Simulation summary

compound  space group  method  remark  result
PdTi7Si16O46(O2)  P2  r2SCANh  the magnetic order is undecided  magnetic moment per formula unit 2.00 μB
UPtIn  P-62m  r2SCAN meta-GGA  -  total spin moment 0.00 μB/formula unit
Ca<sub>5</sub>Zr<sub>3</sub>Ge<sub>7</sub>TeO<sub>28</sub>  P2/m  r2SCAN meta-GGA  -  magnetic moment 0.00 μB/formula unit
BaIrF<sub>6</sub>  R-3  r2SCAN meta-GGA  the magnetic order is undecided  net magnetic moment 1.00 μB per formula unit
KBaTiTaO<sub>6</sub>  R3m  r2SCAN meta-GGA  -  net moment per formula unit 0.00 μB
Cu<sub>2</sub>CoGeSe<sub>4</sub>  I-42m  r2SCAN meta-GGA  not the ground state  magnetic moment per formula unit 2.98 μB
HfTi<sub>2</sub>Tl<sub>2</sub>C<sub>2</sub>  R-3m  r2SCAN meta-GGA  -  magnetic moment 0.00 μB per formula unit
Eu<sub>2</sub>SrTi<sub>3</sub>O<sub>9</sub>  P6<sub>3</sub>/mmc  PBE+U  another spin order may be lower  total magnetic moment 14.00 μB per formula unit
NpFe<sub>2</sub>Si<sub>2</sub>  I4/mmm  PBEsol+SOC  other calculations of this phase find no net moment  magnetic moment 2.11 μB/formula unit
YNb2Co2  I4/mmm  r2SCAN meta-GGA  -  net magnetic moment 0.00 μB/formula unit
Tl<sub>2</sub>Co<sub>3</sub>O<sub>3</sub>(SO<sub>4</sub>)<sub>2</sub>  P321  r2SCAN meta-GGA  -  magnetic moment 0.00 μB/formula unit
Sr<sub>4</sub>CaO<sub>5</sub>  C2/m  r2SCAN meta-GGA  -  net moment per formula unit 0.00 μB
VSnSe<sub>4</sub>  C2/m  HSE06+D3(BJ)  other calculations of this phase find no net moment  total magnetic moment 1.00 μB/formula unit
NiCu<sub>3</sub>Al  Cm  WC  -  total spin moment 0.15 μB per formula unit
FeAl  Imma  MS-PBEl  doubtful: it relaxed to a cell whose proportions differ from the given one's by over 8%; other calculations of this phase find no net moment  magnetic moment per formula unit 1.94 μB
RhCo<sub>3</sub>Pt<sub>2</sub>  P2/m  r2SCAN meta-GGA  another spin order may be lower  magnetic moment per formula unit 8.21 μB
YBi<sub>6</sub>Te<sub>5</sub>  P-3m1  r2SCAN+D4  -  net magnetic moment per formula unit 0.00 μB
YCo<sub>3</sub>  Cmcm  r2SCAN meta-GGA  -  net moment 4.19 μB/formula unit
Ba<sub>2</sub>AlNpTe<sub>5</sub>  Cmc2<sub>1</sub>  r2SCAN+rVV10  -  magnetic moment 0.00 μB/formula unit
rock-salt PrN  Fm-3m  r2SCAN meta-GGA  4f moments left out  magnetic moment 0.00 μB per formula unit
Mg<sub>3</sub>Ti<sub>2</sub>AlB<sub>12</sub>  P6mm  r2SCAN meta-GGA  -  magnetic moment 0.00 μB per formula unit
GaTeBr  Cmc2<sub>1</sub>  HSE06+D3  -  magnetic moment 0.00 μB/formula unit
FeAl<sub>2</sub>Si  P4<sub>2</sub>/mnm  r2SCAN meta-GGA  -  magnetic moment 0.90 μB/formula unit
Sc<sub>2</sub>IrCu  Fm-3m  r2SCAN meta-GGA  -  net magnetic moment 0.00 μB/formula unit
EuSiSe<sub>3</sub>  P2<sub>1</sub>  r2SCAN+rVV10  -  magnetic moment 7.0 μB/formula unit
LiAg<sub>2</sub>H<sub>3</sub>S<sub>3</sub>  Cm  r2SCAN meta-GGA  -  total spin moment 0.00 μB/formula unit
RaAuH<sub>3</sub>  P4/mbm  r2SCAN meta-GGA  -  total magnetic moment 0.00 μB/formula unit
Rb<sub>2</sub>CuNiF<sub>6</sub>  P4/mbm  r2SCAN+U  -  magnetic moment 0.00 μB per formula unit
Ti<sub>3</sub>TaN<sub>4</sub>  Pm-3m  r2SCAN meta-GGA  -  total magnetic moment per formula unit 0.00 μB
BaGa<sub>2</sub>SiSe<sub>6</sub>  P1  r2SCAN+rVV10  -  net moment 0.00 μB/formula unit
Y<sub>3</sub>SiTe<sub>2</sub>  C2/m  r2SCAN+rVV10  -  magnetic moment per formula unit 0.00 μB
VSn3S7Te  P3m1  DFT-LDA  another spin order may be lower  net moment 1.09 μB per formula unit